compound	symmetry	case	theory	result	measured
In₂SnAs₃	Imm2	-	r2SCAN+rVV10	energy above hull 96 meV/atom; cohesive energy 3.17 eV/atom; states at Fermi level 0.20 per eV per atom; unenhanced Sommerfeld coefficient 2.88 mJ/(mol K²); density 5.57 g/cm³; formation energy with spin-orbit coupling -0.176 eV/atom	-
barium hexafluorozirconate (BaZrF₆)	P2₁/c	-	r2SCAN	isochoric heat capacity (50 K) 39.2 J/(mol K); isochoric heat capacity (100 K) 87.2 J/(mol K); isochoric heat capacity (200 K) 145.6 J/(mol K); isochoric heat capacity (298 K) 170.4 J/(mol K); isochoric heat capacity (600 K) 191.2 J/(mol K); isochoric heat capacity (1000 K) 196.8 J/(mol K)	-
Sr₂PtN₂	I4/mmm	-	r2SCAN	vibrational entropy (50 K) 16.5 J/(mol K); vibrational entropy (100 K) 52.5 J/(mol K); vibrational entropy (200 K) 110.5 J/(mol K); vibrational entropy (298 K) 151.5 J/(mol K); vibrational entropy (600 K) 231.5 J/(mol K); vibrational entropy (1000 K) 293.5 J/(mol K)	-
Mg₂InSn₃	P4/mmm	-	r2SCAN	energy above hull 121 meV/atom; cohesive energy 2.61 eV/atom; states at Fermi level 0.43 per eV per atom; unenhanced Sommerfeld coefficient 6.12 mJ/(mol K²); density 5.78 g/cm³; formation energy with spin-orbit coupling -0.007 eV/atom	-
ZrRhGa(101̄0) slab	P6̄2m	film thickness 6.2 Å	PBEsol+DMFT	electronic heat capacity coefficient γ 9.186 mJ/(mol K²)	-
Hf₆CoBi₂	P6̄2m	-	a learned potential, harmonic, at constant volume, without any electrons' part, on a structure that the potential relaxed and DFT didn't	harmonic heat capacity at 298 K by a learned potential 217.8 J/(mol K)	-
Na₂Au₂Zn	Immm	-	r2SCAN	energy above hull 4 meV/atom; cohesive energy 2.43 eV/atom; states at Fermi level 0.29 per eV per atom; unenhanced Sommerfeld coefficient 3.35 mJ/(mol K²); density 7.81 g/cm³; formation energy with spin-orbit coupling -0.336 eV/atom	-
Cu3Ti-type Cu₃Sn	-	-	r2SCAN	isochoric heat capacity (50 K) 37.6 J/(mol K); isochoric heat capacity (100 K) 73.6 J/(mol K); isochoric heat capacity (200 K) 92.0 J/(mol K); isochoric heat capacity (298 K) 96.0 J/(mol K); isochoric heat capacity (600 K) 98.8 J/(mol K); isochoric heat capacity (1000 K) 99.6 J/(mol K)	heat capacity 101 J/(mol K) (orthorhombic Cu3Ti type)